{"compound": "Ca5TeS4", "space_group": "I4/mmm", "method": "DFT-r2SCAN", "magnetic moment [μB per formula unit]": 0.00}
{"compound": "ZrCuAgTe3", "space_group": "C2/m, no. 12", "method": "DFT-r2SCAN", "magnetic moment [μB per formula unit]": 0.00}
{"compound": "Cr2MgO4", "space_group": "I4_1/amd, no. 141", "method": "revPBE", "total magnetic moment [μB/formula unit]": 0.00}
{"compound": "Mn2Fe7", "space_group": "P-3m1", "method": "DFT-r2SCAN", "total spin moment per formula unit [μB]": 26.2}
{"compound": "Bi3Au2Sb", "space_group": "R-3, no. 148", "method": "r2SCAN+rVV10", "magnetic moment per formula unit [μB]": 0.00}
{"compound": "Ti12CoZn3", "space_group": "P4/mmm", "method": "DFT-r2SCAN", "total moment μ_tot [μB per formula unit]": 1.58}
{"compound": "CrFe8Li16B7O32", "space_group": "C2, no. 5", "method": "DFT-HSE06", "remark": "the magnetic order is undecided", "total magnetic moment [μB/formula unit]": 7.00}
{"compound": "NaSc30Se45", "space_group": "C2/m", "method": "DFT-r2SCAN", "net magnetic moment [μB per formula unit]": 0.00}
{"compound": "Cs2CuMnCl6", "space_group": "P4/nmm", "method": "r2SCAN+U+rVV10", "total spin moment per formula unit [μB]": 4.0}
{"compound": "SnCaH", "space_group": "P4/nmm, no. 129", "method": "DFT-r2SCAN", "total spin moment [μB/formula unit]": 0.00}
{"compound": "AlCsF4", "space_group": "I4_1/a, no. 88", "method": "DFT-r2SCAN", "total spin moment [μB/formula unit]": 0.00}
{"compound": "Zn5Li2As4", "space_group": "P-42m, no. 111", "method": "DFT-r2SCAN", "magnetic moment [μB/formula unit]": 0.00}
{"compound": "Sr2BaO3", "space_group": "P-3m1, no. 164", "method": "DFT-r2SCAN", "magnetic moment per formula unit [μB]": 0.00}
{"compound": "Al2Ca5Si3O14", "space_group": "C2/c, no. 15", "method": "DFT-r2SCAN", "total spin moment [μB per formula unit]": 0.00}
{"compound": "La2CoMnO6", "space_group": "Fm-3m", "method": "AM05", "total magnetic moment [μB/formula unit]": 4.07}
{"compound": "Li5OI3", "space_group": "P4/mmm, no. 123", "method": "DFT-PBE", "net moment per formula unit [μB]": 0.00}
{"compound": "Li3Ca4Zn5", "space_group": "Pm", "method": "DFT-r2SCAN", "magnetic moment [μB/formula unit]": 0.00}
{"compound": "MnAg2SiO4", "space_group": "P-3m1, no. 164", "method": "PBE+U", "remark": "another spin order may be lower", "total spin moment [μB per formula unit]": 3.23}
{"compound": "AlSi12C12NH", "space_group": "P3m1, no. 156", "method": "r2SCAN+rVV10", "net magnetic moment [μB per formula unit]": 0.00}
{"compound": "Cu3MgO4", "space_group": "P-43m, no. 215", "method": "DFT (LDA)", "magnetic moment per formula unit [μB]": 0.00}
{"compound": "In3BiSe2", "space_group": "I4/mmm, no. 139", "method": "r2SCAN+rVV10", "total spin moment [μB/formula unit]": 0.00}
{"compound": "Pb2Pd21P6", "space_group": "Fm-3m, no. 225", "method": "DFT-r2SCAN", "net moment [μB/formula unit]": 0.00}
{"compound": "Ta8PdSe", "space_group": "P4/nmm", "method": "DFT-PBE", "net moment per formula unit [μB]": 0.00}
{"compound": "RuTlO3", "space_group": "R-3, no. 148", "method": "r2SCAN+rVV10", "total magnetic moment per formula unit [μB]": 0.00}
{"compound": "SnNa5P3", "space_group": "P2_1/c, no. 14", "method": "DFT-HSE06", "magnetic moment per formula unit [μB]": 0.00}
{"compound": "BiPd2Sc5", "space_group": "I4/mcm, no. 140", "method": "DFT-r2SCAN", "magnetic moment per formula unit [μB]": 0.00}
{"compound": "NiPd4", "space_group": "Immm, no. 71", "method": "DFT-PBEsol", "remark": "another spin order may be lower", "total spin moment [μB/formula unit]": 2.25}
{"compound": "AlB2-type GdB2", "method": "DFT-r2SCAN", "magnetic moment [μB per formula unit]": 7.44}
{"compound": "CuBa2H6", "space_group": "Fm-3m, no. 225", "method": "DFT-r2SCAN", "remark": "the magnetic order is undecided", "total spin moment per formula unit [μB]": 0.00}
{"compound": "Ni3Fe", "space_group": "I4/mmm, no. 139", "method": "DFT (LDA)", "remark": "not the ground state; doubtful", "total spin moment per formula unit [μB]": 0.00}
{"compound": "BeN3Cl", "space_group": "Pmma, no. 51", "method": "r2SCAN+rVV10", "total magnetic moment [μB/formula unit]": 0.00}
{"compound": "Pt4Co5Fe", "space_group": "Amm2, no. 38", "method": "DFT-r2SCAN", "remark": "another spin order may be lower", "net moment [μB/formula unit]": 14.36}